r2SCAN+U+rVV10 predicts that FeI3Br4 in Imm2 has a hole effective mass along the a axis of 2.0 m₀, an effective hole mass parallel to b of 3.0 m₀ and a hole eff. mass (c direction) of 4.3 m₀.
r2SCAN with spin–orbit coupling predicts that holes in lonsdaleite germanium (remark: The undoped crystal's own electrons and holes change the coefficient by 10 μV/K or more up to 10¹⁹ per cm³ at 300 K, up to 10¹⁹ at 600 K and up to 10²⁰ at 900 K, and the second set's often at heavier doping and lower temperature too. Those values, of which some even have their sign reversed, hang on the gap, and on giving electrons and holes the same relaxation time. r2SCAN can close a real gap. HSE06 gives these bands a gap of 0.29 eV) has a thermopower at room temperature for a doping level of 1e+18 cm⁻³ of -32 μV/K, a thermopower at room temperature for a doping level of 1e+19 cm⁻³ of 120 μV/K and a thermopower at room temperature for a doping level of 1e+20 cm⁻³ of 67 μV/K.